Lu2AsTe in R-3m / r2SCAN / bulk modulus: 77 GPa